Calculated properties

SevenNet-l3i5 (machine-learned potential) run on Ag3LaZr2 (P4/mmm) finished: unit-cell volume (6 atoms) = 137.2 Å³, volume per atom = 22.86 Å³